r2SCAN+U run on Li2CoTi4O4(PO4)4 [P1], neutral v_O defect finished: change in net spin moment caused by a single vacancy = 0.00 μB
r2SCAN+rVV10 run on BaSb2Te4 [Cmcm], neutral Sb vacancy finished: change in net spin moment caused by a single vacancy = 0.00 μB
r2SCAN run on NdCu4Ag [F-43m], neutral v_Cu defect (remark: 4f moments left out) finished: change in net spin moment caused by a single vacancy = 0.00 μB
r2SCAN run on Hf8Zr13Nb6N27 [Fm-3m], neutral v_N defect finished: change in net spin moment caused by a single vacancy = 0.00 μB
r2SCAN run on MgAl2V3O8 [R-3m], neutral Va_O defect finished: change in net spin moment caused by a single vacancy = 0.00 μB
r2SCAN+U run on Mg3NiO4 [Cmmm], neutral v_O defect finished: change in net spin moment caused by a single vacancy = 0.00 μB
r2SCAN run on SrBi2Ta2O9 [I4/mmm], neutral v_O defect finished: change in net spin moment caused by a single vacancy = 0.00 μB
r2SCAN+U run on Zn2CoTeO6 [C2/c], neutral v_O defect finished: change in net spin moment caused by a single vacancy = 0.00 μB
r2SCAN run on YAlO3 [Pnma], neutral v_O defect finished: change in net spin moment caused by a single vacancy = 0.00 μB
r2SCAN run on Mg3ZnN [Pm-3m], neutral v_Zn defect finished: change in net spin moment caused by a single vacancy = 0.00 μB
HSE06 run on zincblende ZnO, neutral v_O defect finished: change in net spin moment caused by a single vacancy = 0.00 μB
r2SCAN run on K2Ti4O9 [C2/m], neutral v_O defect finished: change in net spin moment caused by a single vacancy = 2 μB